{"compound": "Hf2Ga3", "space_group": "Fdd2", "system": "dilute Mo dopant", "method": "r2SCAN", "remark": "it replaces Hf; with a chemical potential of -1.1 eV for the replaced atom", "heat of solution from its element [eV]": 0.08}
{"compound": "C8H11N7O5", "space_group": "P-1", "method": "r2SCAN+SOC", "valence spin splitting [meV]": 0.00, "valence spin splitting coefficient α [eV Å]": 0.00, "conduction spin splitting [meV]": 0.00, "conduction spin splitting coefficient α [eV Å]": 0.00}
{"compound": "InBNAs", "space_group": "R3m", "system": "+1.5% [1-100]/[0001] shear strain", "method": "WC", "density of states within about 0.2 eV of the Fermi level [states/eV per atom]": 0.036, "energy relative to the unstrained cell [meV/atom]": 0.445, "shear stress [GPa]": 0.631}
{"compound": "ZrNi4Cd", "space_group": "F-43m", "method": "r2SCAN", "absorption of a small sphere in water (400 to 700 nm) [μm²/μm³]": 16, "absorption of a small sphere in water (700 to 1350 nm) [μm²/μm³]": 3.9}
{"compound": "film of TiSi on In2AsP(110)", "method": "r2SCAN", "interface energy [J/m²]": 0.636}
{"compound": "GaSbO4", "space_group": "I4_1md", "method": "r2SCAN", "largest longitudinal e [C/m²]": 0.11, "largest longitudinal d [pC/N]": 0.3, "largest shear d [pC/N]": 0.2, "size of hydrostatic d [pC/N]": 0.2, "largest longitudinal g [mV m/N]": 3.0, "largest thickness coupling k2 [%]": 0.0}
{"compound": "Sr2PdP2", "space_group": "C2/m", "method": "r2SCAN", "interband ε2 (0.5 eV)": 7.4, "interband ε2 (0.75 eV)": 11, "interband ε2 (1 eV)": 14, "interband ε2 (1.25 eV)": 6.2, "interband ε2 (1.5 eV)": 3.4, "interband ε2 (2 eV)": 8.3}
{"compound": "ordered CGe0.5Si0.5", "space_group": "R3m", "system": "under biaxial strain of -2% in the (0001) plane", "method": "r2SCAN+rVV10", "strain normal to the (0001) plane [%]": 0.253}